Calculated properties

According to r²SCAN, RhZr₄Te₈ (rhodium zirconium telluride) (P3̄m1, No. 164) has a total spin moment per formula unit of 0.00 μB.
According to SOGGA11, Gd₃Sc₃TeO₁₂ (R3, No. 146) (remark: doubtful: it relaxed to a cell whose proportions differ from the given one's by over 8%; another spin order may be lower) has a magnetic moment of 21.00 μB per formula unit.
At the PBE level, CaLaON (P21/c) shows a net magnetic moment of 0.00 μB per formula unit.
At the PBEsol+SOC level, C4H24Cl2N8NiO8Te4 (P-1) (remark: another spin order may be lower) shows a magnetic moment of 1.11 μB/formula unit.
According to r²SCAN, MgSn₂O₅ (magnesium tin oxide) (Cmcm, No. 63) has a total magnetic moment per formula unit of 0.00 μB.
According to PBEsol, MnCoAl₂ intermetallic (P4/mmm, No. 123) has a total spin moment per formula unit of 2.05 μB.
At the r²SCAN level, KSrBiWO₆ (P4₂/nnm, No. 134) shows a net moment per formula unit of 0.00 μB.
According to r²SCAN+rVV10, Ba7Cu2Bi (Cmc21) has a total spin moment of 0.00 μB per formula unit.
According to r²SCAN+rVV10, SrGeN₂ (R3̄m, No. 166) has a net moment per formula unit of 0.00 μB.
According to r²SCAN+U, Co₅O₆(OH)₄ (Pnma, No. 62) has a magnetic moment of 0.00 μB per formula unit.
According to optB88-vdW, La₂Co₈AlGa intermetallic (Immm, No. 71) (remark: another spin order may be lower) has a total magnetic moment per formula unit of 8.53 μB.
According to r²SCAN, CaGeN (P4/nmm) has a magnetic moment per formula unit of 0.00 μB.